Calculations on free carriers (electrons) in ScInSe2 (R-3m, No. 166) with HSE06+SOC yield a (PF/τ)_max (300 K, abs(S) ≥ 100 μV/K) of 12 ×10¹⁰ W/(m K² s).

Calculations on free carriers (electrons) in Y2Cu2O2SeS (P4mm, No. 99) with r2SCAN+SOC yield a (S²σ/τ)_max at T = 600 K of 12 ×10¹⁰ W/(m K² s) and a (S²σ/τ)_max at T = 900 K of 26 ×10¹⁰ W/(m K² s).

With HSE06+SOC, we obtain for free carriers (electrons) in ordered Sr0.75Ca0.25Se (Cmmm, No. 65) a (S²σ/τ)_max at T = 300 K of 10 ×10¹⁰ W/(m K² s), a (S²σ/τ)_max at T = 600 K of 28 ×10¹⁰ W/(m K² s) and a (S²σ/τ)_max at T = 900 K of 51 ×10¹⁰ W/(m K² s).

With r2SCAN+SOC, we obtain for electrons in ZrGeO4 (I41/amd) a (S²σ/τ)_max at T = 300 K of 9.3 ×10¹⁰ W/(m K² s), a (S²σ/τ)_max at T = 600 K of 27 ×10¹⁰ W/(m K² s) and a (S²σ/τ)_max at T = 900 K of 43 ×10¹⁰ W/(m K² s).

Calculations on free holes in InGaAsP (R3m, No. 160) with HSE06+SOC yield a (PF/τ)_max (300 K, abs(S) ≥ 100 μV/K) of 3.5 ×10¹⁰ W/(m K² s) and a (PF/τ)_max (600 K, abs(S) ≥ 100 μV/K) of 18 ×10¹⁰ W/(m K² s).

With HSE06+SOC, we obtain for free holes in MgZn2WN4 (I-42m, No. 121) a (S²σ/τ)_max at T = 300 K of 21 ×10¹⁰ W/(m K² s), a (S²σ/τ)_max at T = 600 K of 55 ×10¹⁰ W/(m K² s) and a (S²σ/τ)_max at T = 900 K of 78 ×10¹⁰ W/(m K² s).

Calculations on free holes in RuGa3 (P42/mnm, No. 136) with r2SCAN+SOC (remark: The undoped crystal's own electrons and holes change the coefficient by 10 μV/K or more up to 10¹⁸ per cm³ at 600 K and up to 10¹⁹ at 900 K, and the second set's often at heavier doping and lower temperature too. Those values hang on the gap, and on giving electrons and holes the same relaxation time. HSE06 gives these bands a gap of 0.80 eV) yield a (S²σ/τ)_max at T = 300 K of 9.7 ×10¹⁰ W/(m K² s), a (S²σ/τ)_max at T = 600 K of 28 ×10¹⁰ W/(m K² s) and a (S²σ/τ)_max at T = 900 K of 49 ×10¹⁰ W/(m K² s).

Calculations on free carriers (electrons) in BiCu2AlSe4 (I-42m, No. 121) with HSE06+SOC yield a (S²σ/τ)_max at T = 300 K of 4.3 ×10¹⁰ W/(m K² s), a (S²σ/τ)_max at T = 600 K of 11 ×10¹⁰ W/(m K² s) and a (S²σ/τ)_max at T = 900 K of 22 ×10¹⁰ W/(m K² s).